DFT results

When Ti2Pt3 (space group Cmcm) is calculated with DFT-HSE06, the unit cell volume is 309.4 Å³ and the number of formula units Z is 4. When ZrCo6Sn4Si2 (space group P-6m2) is calculated with DFT-PBEsol, the unit cell volume is 185.6 Å³ and the number of formula units Z is 1. We ran DFT-PBEsol on PbSn4SeTe4 (space group I4/mmm) and found that its unit cell volume is 609.3 Å³ and its number of formula units Z is 2. We ran DFT (LDA) on Mg3Y2Au2 (space group Cmmm) and found that its unit cell volume is 318.3 Å³ and its number of atoms in the cell is 14. When VN4Br2 (space group I4/mmm) is calculated with r2SCAN+rVV10, the unit cell volume (Z = 2) is 256.9 Å³. We ran DFT-r2SCAN on Ti3Cr3Si2B (space group P-62m) and found that its unit cell volume is 116.0 Å³ and its number of atoms in the cell is 9. When wurtzite InSb is calculated with DFT-r2SCAN, the unit cell volume is 140.9 Å³ and the number of formula units Z is 2. We ran DFT-r2SCAN on Y2Fe14Ga3C2 (space group C2/m) and found that its unit cell volume is 552.7 Å³, its number of formula units Z is 2 and its volume per atom is 13.16 Å³.